First-principles data

CaAlBi (I4/mmm)
functional: r²SCAN+rVV10
remark: with most of the surface rearranged
weighted surface energy of the Wulff shape: 0.49 J m-2
flatness of the Wulff polyhedron: 1
particle elongation (Gibbs–Wulff construction): 1.02

Li4CaW3O12 (P2/c)
functional: PBEsol
weighted surface energy of the Wulff shape: 0.40 J m-2
dominant facet family's share of the equilibrium crystal shape (ECS) area: 63 %
flatness of the Wulff polyhedron: 1.96
particle elongation (Gibbs–Wulff construction): 1.14
ECS sphericity: 0.80
ΔE_f (5 nm particle): -2.353 eV atom⁻¹

rock-salt BaO
functional: r²SCAN+rVV10
weighted surface energy of the Wulff shape: 0.53 J m-2
dominant facet family's share of the equilibrium crystal shape (ECS) area: 100 %
flatness of the Wulff polyhedron: 1
particle elongation (Gibbs–Wulff construction): 1
ECS sphericity: 0.81
ΔE_f (5 nm particle): -2.728 eV atom⁻¹

Sc18Sn4N17 (P-3m1)
functional: r²SCAN+rVV10
weighted surface energy of the Wulff shape: 1.09 J m-2
dominant facet family's share of the equilibrium crystal shape (ECS) area: 69 %
flatness of the Wulff polyhedron: 4.3
particle elongation (Gibbs–Wulff construction): 1
ECS sphericity: 0.63
ΔE_f (5 nm particle): -1.818 eV atom⁻¹